Calculated properties

barium aluminum tantalate in Fm-3m, #225, at 5 GPa by PET-OMat-S (machine-learned potential) → directionally averaged lattice thermal conductivity κL at 300 K 9.023 W/m-K, mean phonon thermal conductivity κph at 300 K, excluding phonon-isotope scattering 9.065 W/m-K
ZB indium phosphide, [110], [001] shear strain component = +2.4% by DFT (PBEsol) (remark: doubtful) → directionally averaged lattice thermal conductivity κL at 300 K 60.28 W/m-K, mean phonon thermal conductivity κph at 300 K, excluding phonon-isotope scattering 60.87 W/m-K [experiment: unstrained InP (cubic, F-43m): thermal conductivity 68 W/(m K) (300 K)]
KO2Y in P63/mmc, #194 by PET-OMat-S (machine-learned potential) → directionally averaged lattice thermal conductivity κL at 300 K 6.967 W/m-K, lattice contribution to the thermal conductivity normal to the c axis at 300 K 8.715 W/m-K, c-axis lattice thermal conductivity at 300 K 3.471 W/m-K, mean phonon thermal conductivity κph at 300 K, excluding phonon-isotope scattering 7.011 W/m-K
1T-hafnium disulfide by rVV10 → directionally averaged lattice thermal conductivity κL at 300 K 10.36 W/m-K, lattice contribution to the thermal conductivity normal to the c axis at 300 K 13.98 W/m-K, c-axis lattice thermal conductivity at 300 K 3.109 W/m-K, mean phonon thermal conductivity κph at 300 K, excluding phonon-isotope scattering 10.42 W/m-K
HfSSe in P-3m1, #164, 4/4 SL by PET-OMAD-S+D3(BJ) (machine-learned potential) → directionally averaged lattice thermal conductivity κL at 300 K 7.502 W/m-K, lattice contribution to the thermal conductivity normal to the c axis at 300 K 10.20 W/m-K, c-axis lattice thermal conductivity at 300 K 2.098 W/m-K, mean phonon thermal conductivity κph at 300 K, excluding phonon-isotope scattering 7.612 W/m-K
CaCN2 in P63/mmc by r2SCAN meta-GGA (remark: doubtful) → directionally averaged lattice thermal conductivity κL at 300 K 17.22 W/m-K, lattice contribution to the thermal conductivity normal to the c axis at 300 K 18.01 W/m-K, c-axis lattice thermal conductivity at 300 K 15.65 W/m-K, mean phonon thermal conductivity κph at 300 K, excluding phonon-isotope scattering 17.49 W/m-K